Simulation summary

At the SOGGA11 level, Sn2BeMgAs4 [I-4, No. 82] shows a mean atomic volume of 24.7 Å^3/atom.